## orthorhombic Eu₂CuAu₃Ge₄ (C222)
PBEsol results
volume of the unit cell (Z = 2): 386.5 Å³

## hexagonal CSiO₄ (P-6m2)
r2SCAN+D3(BJ) results
volume of the unit cell: 158.5 Å³
number of formula units Z: 2

## orthorhombic W₄Mo₃ (Fmm2)
PBEsol results
volume of the unit cell (28 atoms): 436.0 Å³

## tetragonal Pb₂RuTaO₆ (P4/mmm)
r2SCAN results
volume of the unit cell (10 atoms): 129.3 Å³

## triclinic C₁₃H₉CdN₅S₅ (P-1)
r2SCAN+rVV10 results
volume of the unit cell (66 atoms): 895.0 Å³
volume per atom: 13.56 Å³

## tetragonal Cu₂PbGeSe₄ (I-4)
RPBE results
volume of the unit cell (16 atoms): 453.5 Å³

## CuBr (Fm-3m)
PET-OMAD-S (machine-learned potential) results
volume of the unit cell (Z = 4): 145.8 Å³

## tetragonal W₄AlGe (I422)
HSE06 results
volume of the unit cell (Z = 2): 181.1 Å³
volume per atom: 15.09 Å³

## trigonal NbW₃Se₅Te₃ (P3m1)
rVV10 results
volume of the unit cell: 283.4 Å³
number of atoms in the cell: 12

## monoclinic SnZrSe₂Te₂ (Cm)
r2SCAN+D3(BJ) results
volume of the unit cell (Z = 2): 354.8 Å³

## hexagonal BaPt₅ (P6/mmm)
HSEsol+SOC results
volume of the unit cell: 112.0 Å³
number of atoms in the cell: 6
volume per atom: 18.66 Å³

## monoclinic K₅Cu₃O₄ (P2₁)
r2SCAN+U results
volume of the unit cell: 489.8 Å³
number of atoms in the cell: 24

## B1 PbSe
PBE results
volume of the unit cell (8 atoms): 239.3 Å³

## orthorhombic KLiHgCl₄ (Ama2)
r2SCAN+rVV10 results
volume of the unit cell (28 atoms): 738.9 Å³

## MnP-type MoAs (Pnma)
PET-OMat-S (machine-learned potential) results
volume of the unit cell: 131.8 Å³
number of atoms in the cell: 8

## Mo2NiB2 (Immm)
r2SCAN results
volume of the unit cell: 102.1 Å³
number of atoms in the cell: 10

## tetragonal SrMnGe (P4/nmm)
r2SCAN results
volume of the unit cell (Z = 8): 601.9 Å³
volume per atom: 25.08 Å³

## spinel Hf₃N₄
MACE-MPA-0+D3(BJ) (machine-learned potential) results
volume of the unit cell: 721.7 Å³
number of formula units Z: 8
volume per atom: 12.89 Å³

## trigonal LaPtI (P-3m1)
r2SCAN+D3(BJ)-ATM results
volume of the unit cell: 196.3 Å³
number of atoms in the cell: 6

## monoclinic ordered GaSe₀.₇₅S₀.₂₅ (Cm)
r2SCAN+rVV10 results
volume of the unit cell (32 atoms): 761.9 Å³
volume per atom: 23.81 Å³

## trigonal In₄P₃As (P3m1)
HSE06 results
volume of the unit cell: 210.9 Å³
number of formula units Z: 1

## hexagonal Nb₂InB (P6₃/mmc)
r2SCAN+rVV10 results
volume of the unit cell: 131.0 Å³
number of formula units Z: 2
volume per atom: 16.38 Å³

## Na3BaSrN (P21/m)
r2SCAN results
volume of the unit cell: 429.7 Å³
number of atoms in the cell: 12

## tetragonal Ti₂TaNbCo₁₂ (I4/mmm)
PBE results
volume of the unit cell: 379.9 Å³
number of formula units Z: 2
volume per atom: 11.87 Å³

## orthorhombic Zn₅S₂Se₂Te (Imm2)
PBEsol results
volume of the unit cell: 441.4 Å³
number of atoms in the cell: 20

## Hg4S2SeTe (R3m)
vdW-DF3-opt2 results
volume of the unit cell (hexagonal axes): 706.9 Å³
number of formula units Z: 3

## Pd3PtAu6 (P21/m)
r2SCAN results
volume of the unit cell (20 atoms): 329.0 Å³

## tetragonal Fe₅Sn₇ (I4mm)
MACE-MPA-0 (machine-learned potential) results
volume of the unit cell (24 atoms): 454.7 Å³

## hexagonal Na₂Be₂PAs (P-6m2)
rSCAN results
volume of the unit cell: 107.5 Å³
number of atoms in the cell: 6

## HfMo3N4 (P-3m1)
SevenNet-0 (machine-learned potential) results
volume of the unit cell (Z = 1): 84.60 Å³

## orthorhombic TiGeSi (Fdd2)
GAM results
volume of the unit cell (24 atoms): 329.6 Å³
volume per atom: 13.74 Å³

## triclinic GaCrV₂O₆ (P1)
r2SCAN+U results
volume of the unit cell (Z = 1): 99.70 Å³